{"compound": "tetragonal Be4PoTe3", "space_group": "I-42m, No. 121", "method": "HSE06+D3", "enthalpy of formation [eV per atom]": -0.4}
{"compound": "monoclinic Pm2NdTl3Te6", "space_group": "C2/m, No. 12", "method": "r²SCAN+rVV10", "enthalpy of formation [eV per atom]": -1.3}
{"compound": "tetragonal AuRb5F8", "space_group": "I-4, No. 82", "method": "r2SCAN meta-GGA", "enthalpy of formation [eV per atom]": -2.4}
{"compound": "monoclinic PaScI6", "space_group": "C2/m, No. 12", "method": "r²SCAN+rVV10", "enthalpy of formation [eV per atom]": -1.2}